DFT results

r²SCAN+SOC gives tetragonal AlCo$_6$Ge (space group No. 123) a spin magnetisation of 1.18 T.